First-principles data

monoclinic zirconium trisulphide (ZrS3) [P21/m, no. 11] | rVV10 | volume of the conventional unit cell 171.2 Å³ | number of formula units Z 2
Tl3Bi [P63/mmc] | DFT-r2SCAN | volume of the unit cell (8 atoms) 276.6 Å³
RbTaO3 [R-3] | r2SCAN+rVV10 | unit cell volume (hexagonal axes) 481.8 Å³ | number of atoms in the cell 30
hexagonal Gd5Si3C [P63/mcm, no. 193] | PBE+U | unit cell volume 415.8 Å³ | number of formula units Z 2